Computed values

compound & case & theory & remark & binding energy of the complex (EF at midgap, positive = bound) [eV] & binding energy of the complex (EF at the CBM, positive = bound) [eV] \\
\hline
ferroelectric orthorhombic hafnium(IV) oxide & (Zr_Hf + Va_Hf) complex & HSE06 hybrid DFT & Zr_Hf–v_Hf(-4) may not be converged; Zr_Hf–v_Hf can rearrange into a lower defect; v_Hf(-4) may not be converged; v_Hf can rearrange into a lower defect & 0.06 & -0.35 \\